GaSF [Pmn2₁] / r²SCAN+rVV10 / unit cell volume (Z = 2): 113.6 Å³ / volume per atom: 18.93 Å³
AlSiCN [P3m1] / MACE-MPA-0+D3(BJ) (machine-learned potential) / unit cell volume (Z = 1): 41.43 Å³
Al₃B₄N₆As [R3m] / MS-PBEl / unit cell volume (hexagonal axes, Z = 3): 380.8 Å³
L12 Ni₃Fe / WC / unit cell volume: 42.53 Å³ / number of atoms in the cell: 4 / volume per atom: 10.63 Å³
L12 Pt₃In / LAK / unit cell volume: 67.97 Å³ / number of atoms in the cell: 4 / volume per atom: 16.99 Å³
Ge₆S₃Se₂Te [Cm] / PET-OMAD-S (machine-learned potential) / unit cell volume: 522.6 Å³ / number of formula units Z: 2
NaTaO₃ (sodium metatantalate) [R3̄] / r2SCAN meta-GGA / unit cell volume (hexagonal axes, Z = 6): 384.0 Å³ / volume per atom: 12.80 Å³
SnSSe [P2/m] / PET-OMat-S+D3(BJ) (machine-learned potential) / unit cell volume: 291.9 Å³ / number of atoms in the cell: 12
molybdenum nickel silicide (MoNiSi₂) [P2₁] / PET-OMat-S (machine-learned potential) / unit cell volume (8 atoms): 105.2 Å³
vanadium iridium silicide (VIr₄Si₅) [P3m1] / DFT (PBEsol) / unit cell volume: 153.0 Å³ / number of formula units Z: 1
RhPt2Zn [P4/mmm] / DFT-LDA / unit cell volume (Z = 1): 55.37 Å³
magnesium titanium vanadium oxide (MgTiVO₄) [Cm] / r2SCAN meta-GGA (remark: not the ground state) / unit cell volume: 145.4 Å³ / number of atoms in the cell: 14